Calculations on Hg2NaCsBr6 in R-3 with r²SCAN+rVV10 yield a Cs 5p orbital occupancy per atom of 6.0, a DOS-weighted average of E − E_VBM over occupied Cs 5p states of -6.91 eV, a Hg 5d orbital occupancy per atom of 10, a DOS-weighted average of E − E_VBM over occupied Hg 5d states of -5.36 eV, a Br 4p orbital occupancy per atom of 5.6 and a DOS-weighted average of E − E_VBM over occupied Br 4p states of -1.29 eV. With r2SCAN meta-GGA, we obtain for ZnAu6Pd5 in Cmmm a Pd 4d orbital occupancy per atom of 9.5, a centre of gravity of the occupied Pd 4d states with respect to the Fermi energy of -2.22 eV, an Au 5d orbital occupancy per atom of 9.7, a centre of gravity of the occupied Au 5d states with respect to the Fermi energy of -4.26 eV, a Zn 3d orbital occupancy per atom of 10 and a centre of gravity of the occupied Zn 3d states with respect to the Fermi energy of -7.43 eV.